Simulation summary

Task: estimate the r2SCAN+rVV10 result for ordered Na$_{0.5}$Li$_{0.5}$CaCl$_{3}$ (R3).
Answer: average volume per atom 24 A^3/atom

Q: What does r2SCAN give for Te$_{4}$Zr$_{5}$ (I4/m)?
A: The calculated density is 7.01 g/cm3, the energy relative to competing phases is -21 meV/atom, the cohesion energy is 5.13 eV/atom and the D(E$_{F}$) is 0.62 per eV per atom.

Task: estimate the r2SCAN+rVV10 result for Na$_{3}$Sc$_{2}$Te$_{6}$U (C2/m).
Answer: separation of the two highest valence bands in the VBM spin channel 0.00 eV

Task: estimate the r2SCAN+rVV10 result for Bi$_{5}$In$_{5}$Mg$_{2}$ (C2/m).
Answer: unscreened intraband plasma energy 3.49 eV, minimum unscreened plasma energy over polarizations 2.57 eV, first (lowest) plasmon energy 12.22 eV, −Re(ε)/Im(ε) at a wavelength of 633 nm 0.41, opaque-surface solar absorptance α$_{sol}$ 31 % and visible transmittance T$_{vis}$ at a film thickness of 10 nm 14 %

Q: What does r2SCAN+U give for a randomly substituted solid solution of Lu$_{0.25}$Y$_{0.75}$VO$_{3}$ (Pnma)?
A: The ΔE$_{f}$ is -3.3 eV/atom.

Q: What does r2SCAN give for the (1 0 0) face of Co$_{6}$GaMn$_{5}$ (Cmmm) (terminated by Co6GaMn5 over Co6GaMn5)?
A: The WF is 4.5 eV.

Q: What does r2SCAN+rVV10 give for Br$_{6}$CrCsGeTl (F-43m)?
A: The ΔE$_{f}$ is -1.1 eV/atom.

Q: What does r2SCAN give for AlHfPd (Pnma)?
A: The 400–700 nm absorption cross section per volume of a sphere in water in the small-particle limit is 20 μm²/μm³ and the 700–1350 nm absorption cross section per volume of a sphere in water in the small-particle limit is 5.4 μm²/μm³.

Q: What does HSE06 give for HfTiAg4Al2 (P-6m2)?
A: The calculated band gap is 0.0 eV.

Q: What does r2SCAN + spin-orbit coupling give for electrons in the conduction band of As$_{2}$BK$_{3}$ (C2/c)?
A: The thermoelectric power at room temperature and a carrier density of 1e+18 cm⁻³ is -551 uV/K, the thermoelectric power at room temperature and a carrier density of 1e+19 cm⁻³ is -355 uV/K, the thermoelectric power at room temperature and a carrier density of 1e+20 cm⁻³ is -175 uV/K and the thermoelectric power at room temperature and a carrier density of 1e+21 cm⁻³ is -55 uV/K.

Q: What does r2SCAN give for barium arsenate (R-3m)?
A: The high-frequency dielectric constant ε$_{∞}$ is 3.29, the ionic part of the relative permittivity is 15.3, the RI is 1.81, the n$_{max}$ − n$_{min}$ is 0.018, the R (below E$_{g}$) is 0.084 and the electronic polarizability is 21.2 Å³ per formula unit.

Task: estimate the r2SCAN+U result for O$_{24}$P$_{6}$Ta$_{3}$W (R3).
Answer: ΔE$_{f}$ -2.7 eV/atom

Q: What does r2SCAN give for BaY2Pt9 (R-3m)?
A: The Bader partial charge averaged over Ba sites is 1.29 e, the Bader partial charge averaged over Y sites is 1.85 e and the Bader partial charge averaged over Pt sites is -0.55 e.

Task: estimate the r2SCAN+rVV10 result for Cl$_{7}$RhTl$_{3}$ (Cm).
Answer: electronic DOS at the Fermi energy 0.65 per eV per atom

Q: What does r2SCAN give for Ba$_{3}$MgO$_{8}$Si$_{2}$ (P-3)?
A: The n-type DOS effective mass is 2.0 m0, the N$_{c}$ at room temperature is 6.9e+19 cm^-3, the gap to the next-higher conduction band is 0.00 eV, the effective mass of a hole (m*$_{h}$) is 5.2 m0, the density-of-states mass m$_{d}$* for holes is 8.1 m0 and the N$_{v}$ at room temperature is 5.8e+20 cm^-3.

Q: What does LDA give for AuCu$_{2}$Li (I-4m2) (+1.6% isotropic strain within the (110) plane)?
A: The density of states N(E) averaged over approximately E$_{F}$ ± 0.2 eV is 0.264 states/eV per atom and the average Fermi velocity is 9.729 10⁵ m/s.

Task: estimate the r2SCAN + spin-orbit coupling result for Ag$_{2}$S$_{4}$SiTe (P1).
Answer: spin-splitting energy ΔE (VB) 50 meV and magnitude of the conduction-band spin splitting 250 meV

Q: What does HSE06 give for Cs$_{3}$F$_{6}$Pd (P4/mnc)?
A: The calculated band gap is 2.9 eV.

Task: estimate the HSE06 result for Cu$_{2}$Pd$_{4}$TiY (Pmm2).
Answer: ΔE$_{f}$ -0.6 eV/atom

Task: estimate the r2SCAN result for Au$_{4}$In$_{3}$Sn (Pmm2).
Answer: Im ε$_{inter}$ at ħω = 0.5 eV 120, Im ε$_{inter}$ at ħω = 0.75 eV 65, Im ε$_{inter}$ at ħω = 1 eV 51, Im ε$_{inter}$ at ħω = 1.25 eV 51, Im ε$_{inter}$ at ħω = 1.5 eV 38 and Im ε$_{inter}$ at ħω = 2 eV 22

Q: What does PBEsol give for PdAu2Sn2 (C2/c)?
A: The ΔE$_{f}$ is -0.3 eV/atom.

Task: estimate the r2SCAN with HSE06 band edges result for a gallium vacancy in rhombohedral lanthanum gallate (remark: further charges may be stable).
Answer: zero-phonon line (ZPL) for electron capture at q = -2 4.03 eV, reorganisation energy λ for electron capture by a centre of charge -2 1.06 eV, mean phonon energy ħω for electron capture at q = -2 47 meV, Huang–Rhys factor (lower bound) for electron capture in the -2 charge state 22.6, classical activation energy for non-radiative electron capture by a centre of charge -2 2.08 eV and E$_{em}$ (radiative e⁻ capture, initial charge -2) 2.97 eV

Q: What does r2SCAN+U give for FeO$_{8}$V$_{3}$ (P-1)?
A: The effective mass of electrons at an angle of 3° to the crystallographic c axis is 14 m0 and the effective mass of electrons (11° from the normal to the a–c plane) is 27 m0.

Task: estimate the r2SCAN result for Ti4C2Se (Cmcm).
Answer: ΔE$_{f}$ -1.0 eV/atom